We ran DFT (r2SCAN) on Ta2Nb5Pt (I4/mmm) and found that its ⟨V_Bader⟩(Ta) is 18.2 Å^3, its ⟨V_Bader⟩(Nb) is 16.2 Å^3 and its ⟨V_Bader⟩(Pt) is 23.1 Å^3.